Simulation summary

According to HSE12s, cubic CuLaO3 has a unit-cell volume of 55.75 Å³ and a number of formula units Z of 1.
At the r²SCAN level, TiSrGeO5 in C2/c, no. 15 shows a unit-cell volume (Z = 4) of 408.0 Å³.
At the HSE level, TiCdSeO6 in P312, no. 149 shows a unit cell volume of 103.7 Å³ and a number of formula units Z of 1.
At the GGA-PBE level, wurtzite InP in P6_3mc, no. 186 shows a volume of the conventional unit cell of 105.4 Å³ and a number of formula units Z of 2.